r2SCAN+rVV10 shifted to the HSE06 gap predicts that the potassium barium iodide K2BaI4 in C2/m has a direct absorption edge (α = 1 μm⁻¹) of 4.82 eV, a calculated energy difference ΔE (absorption onset minus band gap) of 0.32 eV, a direct absorption edge (α = 10 μm⁻¹) of 5.42 eV, an α at 589 nm (direct transitions only) of 0.00 per μm and a photovoltaic efficiency limit of a 0.5 μm film from direct optical transitions of 0.0 %.
r2SCAN+U shifted to the HSE06 gap gives Co1 La2 O12 Sr2 W2 in R-3m a direct absorption edge (α = 1 μm⁻¹) of 3.44 eV, a calculated energy difference ΔE (absorption onset minus band gap) of 0.51 eV, a direct absorption edge (α = 10 μm⁻¹) of 3.65 eV, an α at 589 nm (direct transitions only) of 0.00 per μm and a photovoltaic efficiency limit of a 0.5 μm film from direct optical transitions of 1.4 %.